Formula & Symmetry & Theory & Entropy at 298.15 K [J/(mol K)] & experiment \\
\hline
In1 O3 Sc1 & P6$_{3}$/mmc, no. 194 & PBEsol & 98.90 & - \\
B4 Ti1 Zr1 & P6/mmm, no. 191 & PBEsol & 62.76 & - \\
N1 Zr1 & P6$_{3}$/mmc, no. 194 & PBEsol & 34.58 & N1 Zr1 (cubic, Fm-3m): standard entropy 39 J/(mol K) \\